| formula | space group | method | result |
|---|---|---|---|
| CPb3 | P-4m2 | PET-OMat-S (machine-learned potential) | unit cell volume 114.3 Å³; number of formula units Z 1 |
| C3 Nb1 Ta2 | Immm, #71 | GGA-PBEsol | unit cell volume (12 atoms) 131.8 Å³; volume per atom 10.98 Å³ |
| Ni2 Sc2 Se1 Sn1 | R3m, #160 | PET-OMat-S (machine-learned potential) | unit cell volume (hexagonal axes) 328.3 Å³; number of atoms in the cell 18 |
| cubic barium tin oxide | Pm-3m, #221 | MACE-MPA-0 (machine-learned potential) | unit cell volume (5 atoms) 73.25 Å³ |
| Co3 Ge1 Pt1 Si3 | R3, #146 | GGA-PBE | unit cell volume (hexagonal axes) 292.8 Å³; number of formula units Z 3 |
| Th3Al2 | P4/mbm | PET-MAD-S 1.6 (machine-learned potential) | unit cell volume 276.7 Å³; number of atoms in the cell 10; volume per atom 27.67 Å³ |
| Mg1 Sn1 Zr6 | P-6m2, #187 | r²SCAN | unit cell volume 179.3 Å³; number of atoms in the cell 8 |
| Fe3Ag | Pm-3m | MACE-MPA-0 (machine-learned potential) | unit cell volume (Z = 1) 53.86 Å³ |
| Ca6 S6 Se2 Sn1 | Fm-3m, #225 | GGA-PBEsol | unit cell volume (Z = 4) 1471 Å³ |
| Hf1 O4 Sr2 | P2_1/c, #14 | r²SCAN | unit cell volume 213.1 Å³; number of formula units Z 2; volume per atom 15.22 Å³ |
| Na1 S2 Sc1 | R-3m, #166 | r2SCAN0 | unit cell volume (hexagonal axes, Z = 3) 239.3 Å³ |
| Ag1 Sb1 Sn3 Te5 | R3m, #160 | r2SCAN+rVV10 | unit cell volume (hexagonal axes) 909.0 Å³; number of formula units Z 3 |
| Ag2 Cu1 N1 Te4 | P-42_1m, #113 | vdW-DF3-opt1 | unit cell volume 406.5 Å³; number of formula units Z 2 |
| Mo1 Si6 W2 | C222, #21 | CHGNet 0.3.0 (machine-learned potential) | unit cell volume 245.0 Å³; number of formula units Z 2; volume per atom 13.61 Å³ |
| NaAg2AlBr6 | Fm-3m | PET-MAD-S 1.6 (machine-learned potential) | unit cell volume (40 atoms) 1121 Å³; volume per atom 28.03 Å³ |
| Mo1 O4 Si1 | Cmmm, #65 | GGA-PBE | unit cell volume (Z = 2) 114.9 Å³ |
| Cd3 Mg2 S5 | I-4m2, #119 | r2SCAN+rVV10 | unit cell volume 478.6 Å³; number of formula units Z 2; volume per atom 23.93 Å³ |
| As2 Co1 Mn1 Rb1 | P4/mmm, #123 | r²SCAN | unit cell volume (Z = 4) 447.0 Å³; volume per atom 22.35 Å³ |
| Cl1 Sb1 Se1 | P3m1, #156 | rVV10 | unit cell volume 85.78 Å³; number of formula units Z 1 |
| O6 Sc2 Sn1 Sr1 | R32, #155 | PET-MAD-S 1.6 (machine-learned potential) | unit cell volume (hexagonal axes) 387.4 Å³; number of formula units Z 3 |
| C1 N2 Nb2 Ti1 | I4mm, #107 | PET-OMat-S (machine-learned potential) | unit cell volume 129.5 Å³; number of formula units Z 2 |
| ZrSnS3 | Pnma | revPBE+D3 | unit cell volume (Z = 4) 446.6 Å³ |
| Zn2P2SeS5 | C2/m | HSE06+D3 | unit cell volume 779.6 Å³; number of formula units Z 4 |
| Pt3 Sb4 Sr2 Zn1 | P-4m2, #115 | PET-OMat-S (machine-learned potential) | unit cell volume 241.9 Å³; number of atoms in the cell 10 |
| Ac2 Cu1 O4 | I4/mmm, #139 | r²SCAN | unit cell volume (Z = 2) 220.8 Å³ |
| PdAuSn4 | P4/mmm | SevenNet-l3i5 (machine-learned potential) | unit cell volume 149.5 Å³; number of formula units Z 1 |
| B3 Fe2 Os1 | R32, #155 | PET-OMat-S (machine-learned potential) | unit cell volume (hexagonal axes) 162.1 Å³; number of formula units Z 3 |
| Zn5S4Se | I-4 | PET-OMAD-S (machine-learned potential) | unit cell volume 396.1 Å³; number of atoms in the cell 20 |
| Au1 Ta4 | Fmmm, #69 | PET-OMat-S (machine-learned potential) | unit cell volume 360.9 Å³; number of formula units Z 4 |
| Ba1 Ge2 I4 | P-3m1, #164 | r2SCAN+rVV10 | unit cell volume 285.7 Å³; number of atoms in the cell 7; volume per atom 40.82 Å³ |
| BN | F-43m | LAK | unit cell volume 47.71 Å³; number of formula units Z 4 |
| Al2 Ni1 Pt1 | P4/mmm, #123 | optB88-vdW | unit cell volume (Z = 1) 54.14 Å³; volume per atom 13.53 Å³ |